First-principles data

According to r²SCAN+U, ZnWO4 (P2/c) has a G of 57 GPa and an elastic modulus (E) of 154 GPa.